At the BEEF-vdW level, PbTi3 [Cmcm] shows a conventional cell volume (16 atoms) of 299.8 Å³ and a volume per atom of 18.74 Å³. According to r²SCAN, LiNO3 [R-3c] has a conventional cell volume (hexagonal axes, Z = 6) of 283.2 Å³. At the HSE06+D3(BJ) level, C4H4Cl2HgN2 [C2/c] shows a conventional cell volume (Z = 4) of 677.9 Å³. According to r²SCAN+rVV10, IrCs2Br6 [Fm-3m] has a conventional cell volume (Z = 4) of 1175 Å³ and a volume per atom of 32.65 Å³.